Simulation summary

r2SCAN+rVV10 gives melt-quenched amorphous Al0.56Si0.44O1.72 (remark: a learned potential made the glass) a density of 2.72 g/cm³. r2SCAN gives intermetallic Fe3Pt3Cu2 in Immm, orthorhombic a density of 13.7 g/cm³.